{"compound": "ZrNbFe4", "space_group": "P-3m1", "method": "r2SCAN + spin-orbit coupling", "magnetocrystalline anisotropy constant [MJ/m³]": -0.71, "magnetocrystalline energy [meV per magnetic atom]": -0.095, "spin magnetisation [T]": 1.10}
{"compound": "amorphous Ge36As30Te34", "method": "r2SCAN+rVV10", "remark": "a learned potential made the glass; this method failed its lab check; its conductivities tend to be low", "Allen–Feldman thermal conductivity κAF at T = 100 K [W/mK]": 0.148, "Allen–Feldman thermal conductivity κAF at T = 150 K [W/mK]": 0.156, "Allen–Feldman thermal conductivity κAF at T = 200 K [W/mK]": 0.159, "Allen–Feldman thermal conductivity κAF at T = 250 K [W/mK]": 0.161, "Allen–Feldman thermal conductivity κAF at T = 400 K [W/mK]": 0.163, "Allen–Feldman thermal conductivity κAF at T = 500 K [W/mK]": 0.163}
{"compound": "monoclinic Rb₂KTlBr₄", "space_group": "P2/m, #10", "method": "r2SCAN+rVV10", "energy above the convex hull [meV/atom]": 13, "atomization energy per atom [eV atom⁻¹]": 3.07, "density [g/cm³]": 4.04, "E_form (SOC) [eV atom⁻¹]": -1.690}
{"compound": "orthorhombic CaGaP(210) surface", "space_group": "Pnma, #62", "method": "DFT (r2SCAN)", "work function φ [eV]": 3.54}
{"compound": "ErCrO3", "space_group": "Pnma", "system": "(121) surface", "method": "r2SCAN+U+rVV10", "remark": "about 0.4 eV less on a face of like energy; 4f levels left out", "surface electron affinity (semilocal DFT) [eV]": 3.02, "surface ionisation energy I at the semilocal level [eV]": 6.04}
{"compound": "Sc4PdGa3", "space_group": "Pmm2", "method": "DFT (r2SCAN)", "Sc 3d orbital occupancy per atom": 1.8, "occupied Sc 3d band centre relative to EF [eV]": -1.65, "Pd 4d orbital occupancy per atom": 9.2, "occupied Pd 4d band centre relative to EF [eV]": -3.70, "Ga 4s orbital occupancy per atom": 1.2, "occupied Ga 4s band centre relative to EF [eV]": -6.52}
{"compound": "tetragonal Ni₄AuAl₃", "space_group": "P4/mmm, #123", "method": "DFT (r2SCAN)", "V/N [Å³ per atom]": 12.3}
{"compound": "monoclinic Ge₂TeSe", "space_group": "Pm, #6", "method": "r2SCAN + spin-orbit coupling", "remark": "The undoped crystal's own electrons and holes change the coefficient by 10 μV/K or more up to 10¹⁸ per cm³ at 300 K, up to 10¹⁹ at 600 K and up to 10²⁰ at 900 K, and the second set's often at heavier doping and lower temperature too. Those values hang on the gap, and on giving electrons and holes the same relaxation time. r2SCAN usually makes a gap too narrow. HSE06 gives these bands a gap of 0.11 eV", "intrinsic conductivity per unit relaxation time (σ/τ) along the best-conducting principal axis at room temperature [×10¹⁸ per Ω m s]": 0.45, "intrinsic conductivity per unit relaxation time (σ/τ) along the best-conducting principal axis at T = 600 K [×10¹⁸ per Ω m s]": 2.3, "intrinsic conductivity per unit relaxation time (σ/τ) along the best-conducting principal axis at T = 900 K [×10¹⁸ per Ω m s]": 6.7, "undoped σ/τ along the second-best conducting axis at room temperature [×10¹⁸ per Ω m s]": 0.40, "undoped σ/τ along the second-best conducting axis at 600 K [×10¹⁸ per Ω m s]": 1.9, "undoped σ/τ along the second-best conducting axis at 900 K [×10¹⁸ per Ω m s]": 4.9}
{"compound": "tetragonal MoNi₄", "space_group": "I4/m, #87", "method": "DFT (r2SCAN)", "remark": "without LO-TO splitting", "highest-frequency Γ mode without LO–TO splitting [cm⁻¹]": 261}
{"compound": "orthorhombic Ag₂HgGeTe₂S₂", "space_group": "Fmm2, #42", "method": "r2SCAN+rVV10", "V/N [Å³ per atom]": 27.1}
{"compound": "orthorhombic La₂Pt₆ZnP", "space_group": "Pmmn, #59", "method": "DFT (r2SCAN)", "mean imaginary part of the interband dielectric function from 800 to 2500 nm": 38}
{"compound": "trigonal Mg₂MnF₆", "space_group": "P-31m, #162", "method": "r2SCAN+U", "shear modulus of elasticity [GPa]": 44, "Young's modulus [GPa]": 113}
{"compound": "rhombohedral NiFe₂(PO₄)₃", "space_group": "R-3c, #167", "method": "r2SCAN+U", "remark": "without LO-TO splitting", "highest-frequency Γ mode without LO–TO splitting [cm⁻¹]": 1058}
{"compound": "cubic WMnNiAl", "space_group": "F-43m, #216", "system": "shear strain of +1.5% between the [001] and [110] directions", "method": "PET-OMat-S (machine-learned potential)", "lowest zone-center optical phonon frequency (negative if imaginary) [cm⁻¹]": 171.2}
{"compound": "monoclinic VWGe₄", "space_group": "C2/m, #12", "method": "HISS", "lowest zone-center optical phonon frequency (negative if imaginary) [cm⁻¹]": 147.9}
{"compound": "amorphous germanium-tellurium-selenium (46 at.% Ge, 27 at.% Te and 27 at.% Se)", "method": "DFT (r2SCAN)", "remark": "a learned potential made the glass", "static k value": 23.576}